{"formula": "Sc4ZrPd", "sg": "P4/mmm", "xc": "r2SCAN", "scandium 3d density of states at the Fermi energy per eV per scandium atom": 0.78, "zirconium 4d density of states at the Fermi energy per eV per zirconium atom": 1.29, "palladium 4d density of states at the Fermi energy per eV per palladium atom": 0.15}
{"formula": "Ni2PaTeO8", "sg": "Cmmm", "xc": "r2SCAN+U", "nickel 3d density of states at the Fermi energy per eV per nickel atom": 0.27, "protactinium 6d density of states at the Fermi energy per eV per protactinium atom": 0.014, "protactinium 5f density of states at the Fermi energy per eV per protactinium atom": 0.22, "tellurium 5s density of states at the Fermi energy per eV per tellurium atom": 0.002, "tellurium 5p density of states at the Fermi energy per eV per tellurium atom": 0.007, "oxygen 2p density of states at the Fermi energy per eV per oxygen atom": 0.24}
{"formula": "neodymium gold antimonide (NdAuSb)", "sg": "P6_3/mmc", "xc": "r2SCAN", "neodymium 5d density of states at the Fermi energy per eV per neodymium atom": 0.078, "gold 5d density of states at the Fermi energy per eV per gold atom": 0.008, "antimony 5s density of states at the Fermi energy per eV per antimony atom": 0.010, "antimony 5p density of states at the Fermi energy per eV per antimony atom": 0.020}
{"formula": "ScZrPtCu", "sg": "F-43m", "xc": "r2SCAN", "scandium 3d density of states at the Fermi energy per eV per scandium atom": 0.75, "zirconium 4d density of states at the Fermi energy per eV per zirconium atom": 1.27, "platinum 5d density of states at the Fermi energy per eV per platinum atom": 0.25, "copper 3d density of states at the Fermi energy per eV per copper atom": 0.14}
{"formula": "ytterbium germanide (Yb3Ge5)", "sg": "P-62m", "xc": "r2SCAN", "ytterbium 5d density of states at the Fermi energy per eV per ytterbium atom": 0.29, "ytterbium 4f density of states at the Fermi energy per eV per ytterbium atom": 1.11, "germanium 4s density of states at the Fermi energy per eV per germanium atom": 0.023, "germanium 4p density of states at the Fermi energy per eV per germanium atom": 0.21}
{"formula": "intermetallic Ba2RhCu", "sg": "P6_3/mmc", "xc": "r2SCAN+rVV10", "barium 5d density of states at the Fermi energy per eV per barium atom": 0.24, "rhodium 4d density of states at the Fermi energy per eV per rhodium atom": 0.29, "copper 3d density of states at the Fermi energy per eV per copper atom": 0.12}
{"formula": "intermetallic La2IrGa12", "sg": "P4/nbm", "xc": "r2SCAN", "lanthanum 5d density of states at the Fermi energy per eV per lanthanum atom": 0.24, "lanthanum 4f density of states at the Fermi energy per eV per lanthanum atom": 0.087, "iridium 5d density of states at the Fermi energy per eV per iridium atom": 0.20, "gallium 4s density of states at the Fermi energy per eV per gallium atom": 0.028, "gallium 4p density of states at the Fermi energy per eV per gallium atom": 0.15}
{"formula": "Ca2Co2SiC", "sg": "Immm", "xc": "r2SCAN", "calcium 3d density of states at the Fermi energy per eV per calcium atom": 0.10, "cobalt 3d density of states at the Fermi energy per eV per cobalt atom": 0.36, "silicon 3p density of states at the Fermi energy per eV per silicon atom": 0.21, "carbon 2p density of states at the Fermi energy per eV per carbon atom": 0.19}
{"formula": "tetragonal diiron boride", "xc": "r2SCAN", "iron 3d density of states at the Fermi energy per eV per iron atom": 0.65, "boron 2p density of states at the Fermi energy per eV per boron atom": 0.11}
{"formula": "GdAg6O8Cl", "sg": "Fm-3m", "xc": "r2SCAN", "silver 4d density of states at the Fermi energy per eV per silver atom": 0.66, "gadolinium 5d density of states at the Fermi energy per eV per gadolinium atom": 0.12, "gadolinium 4f density of states at the Fermi energy per eV per gadolinium atom": 0.024, "chlorine 3p density of states at the Fermi energy per eV per chlorine atom": 0.15, "oxygen 2p density of states at the Fermi energy per eV per oxygen atom": 0.58}
{"formula": "cobalt iron rhodium selenide (Co2FeRhSe6)", "sg": "R3", "xc": "r2SCAN", "cobalt 3d density of states at the Fermi energy per eV per cobalt atom": 0.35, "iron 3d density of states at the Fermi energy per eV per iron atom": 0.36, "rhodium 4d density of states at the Fermi energy per eV per rhodium atom": 0.15, "selenium 4p density of states at the Fermi energy per eV per selenium atom": 0.19}
{"formula": "tantalum vanadium germanide (TaV2Ge6)", "sg": "C222", "xc": "r2SCAN", "tantalum 5d density of states at the Fermi energy per eV per tantalum atom": 0.60, "vanadium 3d density of states at the Fermi energy per eV per vanadium atom": 1.06, "germanium 4s density of states at the Fermi energy per eV per germanium atom": 0.014, "germanium 4p density of states at the Fermi energy per eV per germanium atom": 0.083}